[PBE] BaMgTe2O7 [Ama2]: unit-cell volume (44 atoms) = 646.3 Å³, volume per atom = 14.69 Å³
[AM05] MnIn [P4/mmm]: volume of the unit cell = 33.41 Å³, number of formula units Z = 1
[PBEsol] Sc2InY3N6 [P-3m1]: conventional cell volume = 155.4 Å³, number of atoms in the cell = 12, volume per atom = 12.95 Å³
[r2SCAN+rVV10] Ca2PbI6 [R-3]: unit cell volume (hexagonal axes) = 1107 Å³, number of atoms in the cell = 27
[Stillinger-Weber (force field)] ordered Cd0.75Hg0.25S0.25Te0.75 [Ima2]: unit-cell volume (32 atoms) = 1007 Å³
[r2SCAN+rVV10] Sc3ZrO [Cm]: volume of the conventional unit cell = 380.6 Å³, number of atoms in the cell = 20
[PET-OMAD-S (machine-learned potential)] Ga7P2As4Sb [R3m]: unit-cell volume (hexagonal axes, 42 atoms) = 953.1 Å³
[r²SCAN] inverse Heusler Mn2CoSi: conventional cell volume (Z = 4) = 179.2 Å³, volume per atom = 11.20 Å³
[r2SCAN+rVV10] wurtzite mercury telluride [P63mc]: conventional cell volume = 139.1 Å³, number of atoms in the cell = 4
[PBE] ordered Sn0.25Ge0.75 [Cm]: cell volume = 653.8 Å³, number of atoms in the cell = 24, volume per atom = 27.24 Å³
[PBEsol] RhPdIn2 [Pm-3m]: unit cell volume (16 atoms) = 267.0 Å³, volume per atom = 16.69 Å³
[r²SCAN] Ca3VN3 [Cmcm]: unit cell volume (Z = 4) = 443.0 Å³
[r²SCAN] Pt3Bi2Se2 [C2/m]: conventional cell volume (Z = 4) = 646.8 Å³
[r2SCAN+U] CrV3O8 [P1]: unit cell volume (12 atoms) = 117.2 Å³, volume per atom = 9.770 Å³
[r²SCAN] BVO [Cmc21]: conventional cell volume = 302.9 Å³, number of atoms in the cell = 24, volume per atom = 12.62 Å³
[MACE-MPA-0 (machine-learned potential)] Y3AlIn2O9 [Cc]: cell volume V (60 atoms) = 817.5 Å³